{"compound": "Mg₂C₃", "space_group": "Pnnm", "system": "hole transport", "method": "r2SCAN + SOC", "highest power factor over relaxation time (300 K) [×10¹⁰ W/(m K² s)]": 13, "highest power factor over relaxation time (600 K) [×10¹⁰ W/(m K² s)]": 36, "highest power factor over relaxation time (900 K) [×10¹⁰ W/(m K² s)]": 62}
{"compound": "YbPt₂B", "space_group": "P6₂22", "method": "r2SCAN", "states at the Fermi level [per eV per atom]": 1.35}
{"compound": "orthorhombic perovskite LaTmO₃", "system": "(100) slab, terminated by 2 O, with LaO beneath, from the bulk band edges", "method": "HSE06", "remark": "4f levels left out", "surface electron affinity [eV]": 0.11}
{"compound": "ZrTiGe₄O₁₂", "space_group": "C2", "method": "PBEsol+DMFT", "largest lasting moment of a d shell in the paramagnet [μB]": 0.040, "largest instantaneous moment of a d shell [μB]": 1.169}